DFT results

Compound & Symmetry & Case & experimental value & Method & Remark & Result \\
\hline
orthorhombic perovskite TiCdO3 & Pnma, #62 & -0.8% uniaxial strain parallel to [001] & - & DFT (r2SCAN) & - & maximum distance from Ti to its first-shell neighbors 1.978 Å; mean lateral strain ε_lat 0.244 % \\
InPd9Mg2 & P4/mmm, #123 & Sn(In) defect, substitution level 1/4 & - & rMS-RPBEl & - & density of states N(E) averaged over approximately E_F ± 0.4 eV 0.829 states/eV per atom \\
ThCdI6 & P-31m, #162 & - & - & r²SCAN+rVV10 & - & energy above the convex hull 40 meV/atom; cohesive energy of the solid 3.15 eV per atom; mass density 5.37 g/cm3; SOC-corrected formation energy -1.089 eV per atom \\
RhKO2 & P6_3/mmc, #194 & - & - & DFT (r2SCAN) & - & energy above the convex hull 0.0 meV/atom; cohesive energy of the solid 4.27 eV per atom; mass density 5.75 g/cm3 \\
PtNi4 & Imma, #74 & - & - & DFT (r2SCAN) & - & saturation magnetic polarisation J_s 0.69 T; Fermi-level spin polarization -78 % \\
Fm-3m CaF2(111) on P43212 Cu2S(102) & - & - & - & r²SCAN+rVV10 & - & work of separation (WoS) 0.60 J/m^2; closest atomic contact across the interface 2.12 Å; interface dipole potential -0.92 eV \\
Zr2Hf2CN3 & Pmm2, #25 & - & - & DFT-PBEsol & - & lowest zone-centre optic mode frequency (negative when imaginary) 125.2 cm⁻¹; dimensionless electron–phonon coupling λ_el-ph 0.554; electron mean free path (EMFP) at room temperature 7.177 nm \\
ZnCd3S4 & P-43m, #215 & - & - & DFT (r2SCAN) & - & specific heat capacity at constant volume c_V (T = 298 K) 0.347 J/g·K \\
cubic TiC(100) deposited on tetragonal SnO2(100) & - & - & - & r²SCAN+rVV10 & this method failed a lab check: work of separation & work of separation (WoS) 1.69 J/m^2 \\
ScMgAg2F7 & Imm2, #44 & - & - & hybrid DFT (HSE06) & - & theoretical minimum direct band gap 4.20 eV \\
lacroixite (NaAlPO4F) & - & electrons & - & r²SCAN + spin-orbit coupling & - & peak relaxation-time-normalized power factor at room temperature 2.9 ×10¹⁰ W/(m K² s); peak relaxation-time-normalized power factor at 600 K 8.1 ×10¹⁰ W/(m K² s); peak relaxation-time-normalized power factor at 900 K 15 ×10¹⁰ W/(m K² s) \\
cubic BN & - & Si(B)–Si(B) complex & - & DFT (r2SCAN) & - & (2+/+) CTL above the VBM 3.38 eV; (+/0) CTL above the VBM 3.81 eV \\
AlSr2SiP & P2_1/m, #11 & holes & - & HSE06 + spin-orbit coupling & - & peak relaxation-time-normalized power factor at room temperature 5.6 ×10¹⁰ W/(m K² s); peak relaxation-time-normalized power factor at 600 K 15 ×10¹⁰ W/(m K² s); peak relaxation-time-normalized power factor at 900 K 24 ×10¹⁰ W/(m K² s) \\
Rh2CuSr4O9 & C2, #5 & - & - & r²SCAN+U & - & mean Sr Bader volume 16.2 Å3; mean Cu Bader volume 11.7 Å3; mean Rh Bader volume 10.5 Å3; mean O Bader volume 13.2 Å3 \\
Heusler FeCo2Si & - & +1.8% shear, axes [001] and [110] & unstrained FeCo2Si (L2_1, Fm-3m): saturation moment per atom 1.5 μB (5 K, bulk, prepared at 1000 C) & DFT (LDA) & - & total magnetic moment per atom 1.26 μB/atom \\
SnMn2S4 & Cmmm, #65 & (110) slab, terminated by a half layer of Mn, with 2 S beneath, from the bulk band edges & - & DFT (r2SCAN) & - & surface ionization energy 4.56 eV \\
ThK2O3 & C2/m, #12 & - & - & DFT (r2SCAN) & - & ΔH_f -2.81 eV per atom \\
V5RbS8 & Cm, #8 & T/K = 300 & - & DFT (r2SCAN) & - & κ_L 4.3 W m⁻¹ K⁻¹; phonon thermal conductivity of the isotopically pure crystal 4.3 W m⁻¹ K⁻¹; lattice thermal conductivity κ_L for 100 nm grains 2.9 W m⁻¹ K⁻¹; thermal diffusivity α (lattice only) 2.2 mm²/s; constant-volume heat capacity 1.99 MJ/(m³ K); heat-capacity-weighted anharmonic phonon linewidth as a percentage of frequency 1.3 \\
Pd3Ge & I4/mcm, #140 & - & - & r²SCAN+rVV10 & - & ΔH_f -0.43 eV per atom \\
Nb2K3AsSe11 & Cc, #9 & - & - & DFT (r2SCAN) & - & r2SCAN band gap without spin-orbit coupling 1.44 eV \\
AlInTe3 & Cc, #9 & - & - & r²SCAN+rVV10 & - & average phonon frequency of the In atoms 114 cm⁻¹; average phonon frequency of the Al atoms 276 cm⁻¹; average phonon frequency of the Te atoms 99 cm⁻¹ \\
CaFeAmO4 & Cmc21 & - & - & r²SCAN+U & - & Am magnetic moment 5.34 Bohr magnetons \\
GaInSc6 & P4/mmm, #123 & Li(Ga) defect, substitution level 1/4 & - & r²SCAN+SOC & - & energy of substitution 2.25 eV \\
WTiN2 & Pmmn, #59 & - & - & DFT (r2SCAN) & - & mass density 11.09 g/cm3; mean NN distance 2.129 Å; unit-cell parameter a 2.868 Å; unit-cell parameter b 5.456 Å; unit-cell edge length c 4.971 Å; average of the 6 shortest interatomic distances from the W site 2.132 Å \\
Ga6ZnAg & P4/mmm, #123 & - & - & hybrid DFT (HSE06) & - & theoretical bandgap 0.00 eV \\
AlCu4La & Cmmm, #65 & - & - & DFT (r2SCAN) & - & plasma frequency ω_p 4.78 eV; Fermi-surface rms average of v_F 5.43 ×10⁵ m/s; figure of merit ρ_0λ 12.5 ×10⁻¹⁶ Ω m²; minimum plasma frequency 4.06 eV; maximum plasma frequency 5.31 eV; ρλ product along the best axis 10.7 ×10⁻¹⁶ Ω m² \\
SnPdAg2 & F-43m, #216 & - & - & DFT (r2SCAN) & - & reflectivity at 450 nm 45 %; reflectivity at 550 nm 21 %; reflectivity at 633 nm 78 %; reflectivity at 650 nm 82 % \\
CoFeTaTi & F-43m, #216 & -1% (001) biaxial strain & - & DFT (r2SCAN) & - & density of states N(E) averaged over approximately E_F ± 0.2 eV 0.604 states/eV per atom; average Fermi velocity 3.370 10⁵ m/s; spin polarization near the Fermi level 61.48 %; maximum local spin moment 1.403 Bohr magnetons; M_orb for the most magnetic atomic species 0.063 Bohr magnetons; strain energy 2.830 meV/atom \\
C8H7IO2Ru & P-1 & - & - & r²SCAN+D3(BJ) & - & conduction-band effective mass 1.90 m₀ \\
BiSc6P2S3 & C2/m, #12 & - & - & DFT (r2SCAN) & - & unscreened intraband plasma energy 3.32 eV; lowest bare plasma energy over all polarisations 2.34 eV; first (lowest) plasmon energy 18.08 eV; absorptance averaged over the solar spectrum in the opaque limit 57 %; daylight transmission at 10 nm thickness 46 %; spectral width of the hyperbolic regime 0.00 eV \\
MgMn2Al5 & I4/mmm & - & - & SevenNet-0 (machine-learned potential) & - & G_VRH 24.82 GPa; Young's modulus E in the Hill approximation 67.70 GPa; maximum zone-centre phonon frequency ω_max of the modelled cell 304.9 cm⁻¹; Poisson's ratio (Hill) 0.364; longitudinal wave velocity of the polycrystalline aggregate 5.586 km/s; transverse elastic wave velocity in the polycrystal 2.584 km/s \\
Al2ZnO4 & Fd-3m, #227 & temperature: 300 & thermal conductivity 27.3 W/(m K) (ceramic, 97.0% dense, xenon flash) & Boltzmann equation in PET-MAD, on a structure that the potential relaxed and DFT didn't & - & average lattice thermal conductivity at room temperature from the Boltzmann transport equation with a machine-learned potential 25.79 W m⁻¹ K⁻¹; maximum directional lattice thermal conductivity κ_lat at room temperature (BTE with MLIP force constants) 25.79 W m⁻¹ K⁻¹; MLIP-BTE phonon thermal conductivity at room temperature, minimised over all directions 25.79 W m⁻¹ K⁻¹; ratio of κ_L along the most conductive direction to that along the least conductive at room temperature (Boltzmann transport, ML interatomic potential) 1.00; mean phonon thermal conductivity κ_ph at room temperature for isotopically pure material (Boltzmann transport, machine-learned force field) 26.56 W m⁻¹ K⁻¹; average phonon linewidth as a percentage of frequency at room temperature from a BTE calculation with a machine learning potential (MLP) 0.85 % \\